DFT results

Calculations on CuFeI2Br2 in P1 with r2SCAN+U+rVV10 shifted to the HSE06 gap yield a refractive index in the long-wavelength limit of 2.35, an ε∞ of 5.53, an index of refraction n for 589 nm light of 3.43, a double refraction at long wavelengths of 0.182, a birefringence at a wavelength of 589 nm of 0.927 and an E_onset (direct absorption, α = 1/μm) of 1.96 eV.

With r2SCAN+rVV10 shifted to the HSE06 gap, we obtain for C6H11Cl13N2Zn6 in C2 a refractive index in the long-wavelength limit of 1.71, an ε∞ of 2.94, an index of refraction n for 589 nm light of 1.74, a double refraction at long wavelengths of 0.037, a birefringence at a wavelength of 589 nm of 0.040 and a Vd of 41.

With r2SCAN shifted to the HSE06 gap, we obtain for CaNa2P2O7 in P-1 a refractive index in the long-wavelength limit of 1.55, an ε∞ of 2.40, an index of refraction n for 589 nm light of 1.56, a double refraction at long wavelengths of 0.011, a birefringence at a wavelength of 589 nm of 0.012 and a Vd of 77.

With r2SCAN shifted to the HSE06 gap + spin-orbit coupling, we obtain for TaTl2KSe4 in I-42m a refractive index in the long-wavelength limit of 2.58, an ε∞ of 6.65, an index of refraction n for 589 nm light of 2.85, a double refraction at long wavelengths of 0.219, a birefringence at a wavelength of 589 nm of 0.302 and an E_onset (direct absorption, α = 1/μm) of 2.77 eV.

With r2SCAN shifted to the HSE06 gap, we obtain for ZnBa2O2F2 in I4/mmm a refractive index in the long-wavelength limit of 1.79, an ε∞ of 3.22, an index of refraction n for 589 nm light of 1.82, a double refraction at long wavelengths of 0.001, a birefringence at a wavelength of 589 nm of 0.002 and a Vd of 42.

With r2SCAN shifted to the HSE06 gap, we obtain for TlSeO4 in R32 a refractive index in the long-wavelength limit of 1.88, an ε∞ of 3.55, an index of refraction n for 589 nm light of 1.93, a double refraction at long wavelengths of 0.043, a birefringence at a wavelength of 589 nm of 0.051 and a Vd of 24.

Calculations on Np4Na3O12 in C2/c with r2SCAN shifted to the HSE06 gap yield a refractive index in the long-wavelength limit of 2.07, an ε∞ of 4.28, an index of refraction n for 589 nm light of 2.15, a double refraction at long wavelengths of 0.091, a birefringence at a wavelength of 589 nm of 0.104 and a Vd of 14.

With r2SCAN+U shifted to the HSE06 gap, we obtain for Mn3Cr2Si3O12 in Ia-3d a refractive index in the long-wavelength limit of 1.86, an ε∞ of 3.46, an index of refraction n for 589 nm light of 1.89, a Vd of 47, an E_onset (direct absorption, α = 1/μm) of 4.89 eV and a calculated absorption onset relative to the band gap of 0.29 eV.

With r2SCAN+U shifted to the HSE06 gap, we obtain for MnInF3 in Pm-3m a refractive index in the long-wavelength limit of 1.88, an ε∞ of 3.53, an index of refraction n for 589 nm light of 1.95, a Vd of 18, an E_onset (direct absorption, α = 1/μm) of 4.16 eV and a calculated absorption onset relative to the band gap of 0.21 eV.

With r2SCAN shifted to the HSE06 gap, we obtain for BaSmCuO2(BO3) in P4bm a refractive index in the long-wavelength limit of 2.02, an ε∞ of 4.09, an index of refraction n for 589 nm light of 2.11, a double refraction at long wavelengths of 0.262, a birefringence at a wavelength of 589 nm of 0.353 and a Vd of 14.